| compound | space group | theory | result |
|---|---|---|---|
| Cd5SeTe4 | I4/mmm | PBEsol | unit cell volume 523.3 Å³; number of formula units Z 2 |
| trigonal AgAlCu | P3m1 | PBE | unit cell volume 45.80 Å³; number of formula units Z 1 |
| diamond-cubic Ge | Fd-3m | GFN1-xTB (tight binding) | unit cell volume 195.5 Å³; number of atoms in the cell 8; volume per atom 24.43 Å³ |
| orthorhombic Cl₆FeMn₂ | Pnnm | r2SCAN+U | unit cell volume 400.1 Å³; number of formula units Z 2 |